Task: estimate the HSE06 result for SiGeN$_2$O (space group P1, no. 1) (under biaxial strain of +0.75% in the (001) plane).
Answer: first-shell Si bond distance (max.) 1.748 Å and strain perpendicular to the (001) plane -0.330 %

Task: estimate the r2SCAN result for MgSiO3 post-perovskite (space group Cmcm).
Answer: first-shell Si bond distance (max.) 1.804 Å